Computed values

Within r2SCAN + spin-orbit coupling, CoCrSe₃ (Cmc2₁) is found to have an orbital moment per Co atom (M ∥ c) of 0.065 Bohr magnetons and a Co orbital moment for magnetization along the a axis of 0.073 Bohr magnetons.
GeP₄Pb₂Sn (I4̄) was studied in HSE, where its lowest Γ-point phonon frequency excluding acoustic modes (imaginary reported as negative) equals 40.64 cm⁻¹.
The (101̄1) facet of CZr₃ (R3̄m) (a half-occupied layer of Zr termination above Zr and C) was studied in r²SCAN, where its vacuum work function equals 3.43 eV.
Within r²SCAN, Mn₄RhTa₅ (P4/mmm) is found to have an unscreened plasma frequency of 3.47 eV, an rms Fermi velocity ⟨v_F²⟩^(1/2) of 4.41 ×10⁵ m/s, a resistivity–mean free path product (ρλ) of 19.6 ×10⁻¹⁶ Ω m², a minimum plasma energy ħω_p of 2.57 eV, a largest principal value of ω_p of 3.84 eV and a resistivity × MFP along the best axis of 15.8 ×10⁻¹⁶ Ω m².